formula, symmetry, system, theory, remark, result
CoSr2SbO6, I4/m, -, PBEsol, not the ground state, formation energy -1.99 eV/atom
MnTiO3, R-3c, -, r²SCAN+U, -, calculated least direct gap 2.32 eV
α-W (110)/SrPd5 (10-10) interface, -, -, r²SCAN+rVV10, -, work of separation 4.56 J/m²; shortest distance across 2.53 Å; contact potential -0.347 eV
RhV2Nb, P42/mmc, -, r2SCAN, -, unscreened plasma energy of free electrons 3.65 eV; least unscreened plasma energy over polarisations 3.54 eV; lowest plasmon 10.54 eV; plasmonic quality −ε1/ε2 at 633 nm 0.25; sunlight absorbed by an opaque piece 32 %; daylight through a 10 nm film 11 %
PdCo2GeSi2, P4/mmm, under 12 GPa pressure, r2SCAN, -, change in volume -5.625 %
MnNa2Si2O6, Pnnm, -, HSE06, -, sizes of the largest moments within atomic spheres (Mn) 4.29 μB
V4GeSiN2, P-6m2, -, LDA (VWN), -, density of states within about 0.2 eV of the Fermi level 0.835 states/eV per atom
GaInSr, Imm2, -, r2SCAN, -, field gradient Vzz (In) -2.37 ×10²¹ V/m²; field gradient's asymmetry (In) 0.50; quadrupole coupling size (In) 44.2 MHz; highest NQR line (In) 7.22 MHz; field gradient Vzz (Ga) -1.31 ×10²¹ V/m²; field gradient's asymmetry (Ga) 0.30
MnCeNa2S4, Imma, -, r2SCAN, -, net magnetic moment 0.00 μB/atom
HfInS2, R-3m, -, r2SCAN, -, plasma frequency 4.27 eV; rms Fermi velocity 6.54 ×10⁵ m/s; resistivity times mean free path 18.9 ×10⁻¹⁶ Ω m²; lowest plasma frequency 1.89 eV; highest plasma frequency 5.06 eV; resistivity times mean free path along best axis 13.7 ×10⁻¹⁶ Ω m²
Sr2CaAs2, Ibam, electrons, HSE06 with spin–orbit coupling, -, highest power factor over relaxation time (300 K) 5.4 ×10¹⁰ W/(m K² s); highest power factor over relaxation time (600 K) 17 ×10¹⁰ W/(m K² s); highest power factor over relaxation time (900 K) 29 ×10¹⁰ W/(m K² s)
NiGa2TeO6, C2/c, -, r²SCAN+U, -, distance to the next valence band of its spin 0.02 eV
AcCe2Na3S6, C2/m, -, r²SCAN+rVV10, -, "sizes of spin moments (with spin-orbit coupling, Ce) 0.98 μB"
NaCdPuCl6, P-31c, -, r²SCAN+U, -, calculated band gap 2.05 eV
AlNi4As3(10-10) surface, P-6m2, spin-paired calculation, r2SCAN, -, surface energy 1.15 J/m2
InCrTe4, P2/m, under uniaxial strain of -4.5% in the [010] direction, r2SCAN, -, net magnetic moment 0.00 μB/atom